Ti4Si3GeS4 (I-42m) was studied in DFT (PBEsol), where its c33 equals 278.9 GPa, its c44 equals 88.54 GPa, its polycrystalline Poisson's ratio ν (Hill average) equals 0.213, its polycrystalline longitudinal elastic wave velocity vl equals 7.829 km/s, its transverse acoustic velocity vT in polycrystalline form equals 4.725 km/s and its Debye temperature derived from elastic moduli equals 636.0 K.